Calculated properties

At the rVV10 level, Ta2WN3 (P-6) shows a formation energy from the elements of -0.8 eV/atom.
At the r2SCAN, for the best-conducting or the mean polarisation level, YMgAu$_{2}$ (Fm$\bar{3}$m) shows a ħω_p of the lowest plasmon (most conductive polarisation or polarisation average) of 11.86 eV.
At the AM05 level, B$_{3}$N$_{2}$P (I$\bar{4}$m2) (+1% biaxial strain in the (100) plane) shows a calculated smallest direct gap of 1.369 eV.
At the HSE level, RbSnS4 (P21/c) shows a calculated direct band gap of 2.41 eV.
At the HSEsol level, KMgP (P2$_{1}$3) shows a calculated band gap of 1.8 eV.
According to r2SCAN+U, Fe5(OH)3F7 (P1) has a maximum local magnetic moment of 3.49 μ_B, a saturation magnetic polarisation J$_{s}$ of 0.24 T and an energy by which FM order is favored over the best competing order of -16 meV per magnetic atom.
According to r2SCAN+U, Sr$_{2}$CoFeO$_{6}$ (I4/mmm) has a crystal density of 5.62 g/cm3, an E$_{hull}$ (compound itself excluded from the hull) of 32 meV atom⁻¹ and a density of states at the Fermi level of 0.12 per eV per atom.
According to AM05, B2 WMo (Pm$\bar{3}$m) (remark: doubtful) has a mean carrier speed at the Fermi energy of 5.928 10⁵ m/s.